Simulation summary

At the rVV10 level, cubic Nb-Cu compound NbCu3 [Pm-3m] shows a cell volume V (4 atoms) of 56.99 Å³ and a volume per atom of 14.25 Å³. At the GGA-PBEsol level, Zr6B3N2 [C2/m] shows a cell volume V of 317.2 Å³ and a number of formula units Z of 2. At the HSE06+D3(BJ) level, triclinic TlIn3H4O4 [P1] shows a cell volume V of 178.4 Å³ and a number of formula units Z of 1. According to GGA-PBEsol, tetragonal ordered BaSr0.75Ca0.25Bi [I-42m] has a cell volume V of 962.2 Å³ and a number of atoms in the cell of 24. According to DFT-LDA, WTiSi2 [P-6m2] has a cell volume V of 57.34 Å³ and a number of formula units Z of 1. At the HSE level, InAl2N3 [Imm2] shows a cell volume V (12 atoms) of 142.2 Å³. According to GGA-PBEsol, monoclinic Au3Co2NiO6 (gold cobalt nickel oxide) [C2/m] (remark: not the ground state) has a cell volume V (Z = 2) of 261.6 Å³. According to r²SCAN, NaAg2AlCl6 [R3] has a cell volume V (hexagonal axes) of 671.5 Å³, a number of atoms in the cell of 30 and a volume per atom of 22.38 Å³. At the vdW-DF-cx level, α-WSi2 shows a cell volume V (6 atoms) of 80.94 Å³ and a volume per atom of 13.49 Å³. At the HSE level, MoPd5 [P-62m] shows a cell volume V (Z = 1) of 88.36 Å³ and a volume per atom of 14.73 Å³. At the DFT-LDA level, NbSi [Cmcm] shows a cell volume V (Z = 4) of 118.8 Å³. At the MACE-MPA-0 (machine-learned potential) level, triclinic Zn2CdSSe2 [P1] shows a cell volume V of 294.0 Å³ and a number of formula units Z of 2. According to CHGNet 0.3.0 (machine-learned potential), orthorhombic Ni-Ag-In compound Ni5AgIn6 [Pmmm] has a cell volume V of 220.1 Å³ and a number of atoms in the cell of 12. According to r²SCAN, orthorhombic Sc3B2N3 [Cmmm] has a cell volume V of 163.2 Å³, a number of atoms in the cell of 16 and a volume per atom of 10.20 Å³. At the r2SCANh level, tetragonal CuZn2AlS4 (copper zinc aluminum sulfide) [I-42m] shows a cell volume V of 303.5 Å³ and a number of atoms in the cell of 16. At the r2SCAN+U level, MgMnO3 [R-3] shows a cell volume V (hexagonal axes) of 290.1 Å³ and a number of atoms in the cell of 30. According to B3LYP, PbCd11(CN2)12 [C2/m] has a cell volume V (96 atoms) of 1352 Å³. According to r2SCAN+rVV10, trigonal GeSbAsO6 [P3] has a cell volume V (9 atoms) of 107.2 Å³. According to r²SCAN, α-Si3N4 has a cell volume V of 292.5 Å³ and a number of formula units Z of 4. According to LDA+U, rhombohedral USOCl2 [R3m] has a cell volume V (hexagonal axes, Z = 3) of 347.6 Å³. At the HSE06+D3 level, trigonal Sm2O2Se [P-3m1] shows a cell volume V (Z = 1) of 89.75 Å³. At the HISS level, Sn3NO4F3 [R3] shows a cell volume V (hexagonal axes, Z = 3) of 597.0 Å³. According to r2SCAN+rVV10, K2Li2Th3P4 [P-3m1] has a cell volume V of 294.2 Å³, a number of formula units Z of 1 and a volume per atom of 26.75 Å³. At the r²SCAN level, Ba2PtAg [Pmmn] shows a cell volume V (Z = 2) of 261.4 Å³. At the BEEF-vdW level, rock-salt RbH [Fm-3m] shows a cell volume V (8 atoms) of 230.0 Å³. According to GGA-PBEsol, ScTiNi2 [P4/mmm] has a cell volume V (4 atoms) of 57.07 Å³ and a volume per atom of 14.27 Å³. At the SevenNet-0 (machine-learned potential) level, orthorhombic Sn15C (tin carbide) [Amm2] shows a cell volume V (Z = 2) of 1081 Å³ and a volume per atom of 33.77 Å³. At the GGA-PBEsol level, delafossite LaCuO2 [R-3m] shows a cell volume V (hexagonal axes, 12 atoms) of 212.3 Å³. According to r²SCAN, rhombohedral Be8SiB4 [R3m] has a cell volume V (hexagonal axes) of 309.3 Å³ and a number of formula units Z of 3. According to r²SCAN, LaYIr2Ge4 [Immm] has a cell volume V (Z = 4) of 629.4 Å³. At the PET-OMAD-S (machine-learned potential) level, tetragonal ordered CdS0.5Se0.5 [P-4m2] shows a cell volume V of 105.5 Å³ and a number of atoms in the cell of 4. According to GGA-PBEsol, trigonal PbVCO [P3m1] has a cell volume V of 62.28 Å³ and a number of atoms in the cell of 4.